Computed values

We ran r²SCAN on Fe3Si (space group Fm-3m) and found that its calculated density is 7.31 g/cm3, its energy above the convex hull of competing phases is 15 meV per atom and its E_coh is 4.87 eV atom⁻¹. Measurements on it find a density of 7.23 g/cm³ (cubic).
When VWMoMn (space group P-43m) is calculated with r²SCAN, the calculated density is 11.58 g/cm3, the average nearest-neighbor distance is 2.598 angstrom and the cell parameter a is 6.048 angstrom.
We ran r2SCAN+U+rVV10 on NH4CoPO4·6H2O (space group Pmn2_1) and found that its calculated density is 1.99 g/cm3 and its energy above the convex hull of competing phases is -3 meV per atom.
When amorphous Al55Zr29Si16 oxynitride with 22% N is calculated with r2SCAN+rVV10 (remark: a learned potential made the glass), the mass density (ρ) is 3.897 g/cm3, the E-modulus is 148.916 GPa, the average cation coordination is 4.925, the mean bond length ⟨d⟩ is 1.928 angstrom and the formation energy relative to the pure elements is -2.836 eV atom⁻¹.
We ran a learned potential on glassy Sb24Te76 and found that its mass density (ρ) is 6.071 g/cm3, its atom density is 28.969 atoms/nm³ and its ⟨CN⟩ is 3.126.
We ran r²SCAN on LaSc3InN5 (space group P4mm) and found that its calculated density is 5.19 g/cm3, its energy above the convex hull of competing phases is 344 meV per atom, its E_coh is 5.53 eV atom⁻¹ and its density of states at the Fermi level is 0.05 per eV per atom.
We ran r²SCAN on MnRuSn (space group P4/nmm) and found that its calculated density is 8.36 g/cm3, its energy above the convex hull of competing phases is 33 meV per atom, its E_coh is 4.40 eV atom⁻¹ and its density of states at the Fermi level is 0.28 per eV per atom.
When a-Co18Fe65Hf17 is calculated with r²SCAN (remark: a learned potential made the glass), the mass density (ρ) is 9.617 g/cm3, the CN_avg is 12.6, the mean bond length ⟨d⟩ is 2.672 angstrom and the formation energy relative to the pure elements is 0.0180 eV atom⁻¹.
We ran r2SCAN+rVV10 on amorphous In56Ge29W15 oxide (remark: a learned potential made the glass) and found that its mass density (ρ) is 6.295 g/cm3, its E-modulus is 90.6 GPa, its average cation coordination is 5.36, its mean bond length ⟨d⟩ is 2.028 angstrom and its formation energy relative to the pure elements is -1.88 eV atom⁻¹.
We ran r2SCAN+U on rhombohedral BiFeO3 (space group R3c) and found that its calculated density is 8.29 g/cm3 and its energy above the convex hull of competing phases is 4 meV per atom. As measured, BiFeO3 (R3c) has a density of 8.38 g/cm³ (bulk).
When SiS2 (space group P42/nmc) is calculated with r²SCAN, the calculated density is 2.33 g/cm3, the energy above the convex hull of competing phases is 75 meV per atom and the E_coh is 4.21 eV atom⁻¹. Experimentally, SiS2 (Ibam) has a cohesive energy of 4.21 eV per atom (heats of formation). Experimentally, SiS2 (orthorhombic, Ibam) has a density of 2.04 g/cm³.
When Nb6GePt (space group Pm-3) is calculated with r²SCAN, the calculated density is 9.966 g/cm3, the average nearest-neighbor distance is 2.644 angstrom, the cell parameter a is 5.161 angstrom and the average of the 12 shortest interatomic distances from the Ge site is 2.889 angstrom.
We ran r²SCAN on InAl5 (space group P4/mmm) and found that its calculated density is 3.93 g/cm3.
We ran PBEsol on BaSnZr2O6 (space group Amm2) and found that its calculated density is 6.103 g/cm3, its average nearest-neighbor distance is 2.130 angstrom, its cell parameter a is 8.282 angstrom, its unit-cell edge length b is 5.879 angstrom, its lattice parameter c is 5.974 angstrom and its mean distance between the Sn site and its first-shell neighbors is 2.150 angstrom.
We ran r2SCAN+rVV10 on amorphous Hf50Mg50 oxynitride with 45% N (remark: a learned potential made the glass) and found that its mass density (ρ) is 7.024 g/cm3, its E-modulus is 136.583 GPa, its average cation coordination is 5.007, its mean bond length ⟨d⟩ is 2.096 angstrom and its formation energy relative to the pure elements is -2.410 eV atom⁻¹.
When YIrPO (space group P4/nmm) is calculated with r²SCAN, the calculated density is 8.730 g/cm3, the average nearest-neighbor distance is 2.300 angstrom, the cell parameter a is 3.934 angstrom, the lattice parameter c is 8.067 angstrom and the average of the 4 shortest interatomic distances from the Ir site is 2.357 angstrom.